{"formula": "trigonal NaInF₄", "sg": "P3₁", "xc": "r2SCAN", "me* [m_e]": 0.53}
{"formula": "monoclinic Sr₈PdAu₂", "sg": "C2/m", "xc": "r2SCAN", "N_4d(EF) of Sr in states/(eV·Sr atom)": 0.62, "N_4d(EF) of Pd in states/(eV·Pd atom)": 0.048, "N_5d(EF) of Au in states/(eV·Au atom)": 0.029}
{"formula": "hexagonal SrGaSn", "sg": "P6₃/mmc", "xc": "r2SCAN", "elastic tensor component C11 [GPa]": 94.6, "elastic tensor component C12 [GPa]": 24.4, "elastic tensor component C13 [GPa]": 27.6, "elastic tensor component C33 [GPa]": 50.8, "elastic tensor component C44 [GPa]": 34.9}
{"formula": "orthorhombic Sr₃VBr₈", "sg": "C222", "xc": "HSE06", "calculated band gap [eV]": 4.2}
{"formula": "tetragonal TaRu₈", "sg": "I4/mmm", "case": "+1% [001] uniaxial strain, lateral dimensions fixed", "xc": "r2SCAN", "electronic density of states near the Fermi level (within about 0.2 eV) [states/eV per atom]": 1.099, "E_strained − E_unstrained [meV atom⁻¹]": 1.869, "uniaxial stress (tension positive) [GPa]": 4.499}
{"formula": "triclinic Gd₆RuCl₁₀", "sg": "P1̄", "xc": "r2SCAN+rVV10 shifted to the HSE06 gap", "principal refractive index at 589 nm (9° from a)": 1.48, "refractive index for 589 nm light polarised at an angle of 23° to the b-axis": 2.32, "refractive index n for 589 nm light polarised almost normal to the a–b plane": 2.52}
{"formula": "Sc₅Si₃ on SiGe(100)", "xc": "r2SCAN", "interface energy per unit area [J m-2]": 0.60}
{"formula": "tetragonal UPSe", "sg": "P4/nmm", "xc": "PBEsol", "calculated band gap [eV]": 0.0}
{"formula": "germanium-silicon-selenium glass (44 at.% Ge, 16 at.% Si and 40 at.% Se)", "xc": "r2SCAN with HSE06's shift", "remark": "a learned potential made the glass", "index of refraction at 1550 nm": 3.538}
{"formula": "amorphous Ti50Zr35Ta15 oxide", "xc": "r2SCAN+rVV10", "remark": "a learned potential made the glass", "density [g cm⁻³]": 5.30}
{"formula": "Ge4Se3S", "sg": "P-1", "xc": "HSE06 + SOC", "S (undoped, τ ∝ 1/DOS, 900 K) [μV K⁻¹]": -400}
{"formula": "cubic SrYMg₄", "sg": "F4̄3m", "xc": "r2SCAN", "mean Bader basin volume V_Bader of Sr [Å3]": 22.7, "mean Bader basin volume V_Bader of Y [Å3]": 27.3, "mean Bader basin volume V_Bader of Mg [Å3]": 30.0}
{"formula": "cubic HfB₁₂", "sg": "Fm3̄m", "xc": "LDA", "cell volume per atom [Å³/atom]": 7}
{"formula": "tetragonal BaRu₂Ge₂", "sg": "I4/mmm", "xc": "r2SCAN", "mean Bader effective charge QB of Ba [e]": 1.31, "mean Bader effective charge QB of Ru [e]": -0.48, "mean Bader effective charge QB of Ge [e]": -0.18}
{"formula": "monoclinic Co₂Ir", "sg": "Cm", "xc": "r2SCAN", "cell volume per atom [Å³/atom]": 12}
{"formula": "orthorhombic CrMnB₃", "sg": "Cmcm", "xc": "r2SCAN", "formation energy [eV per atom]": -0.4}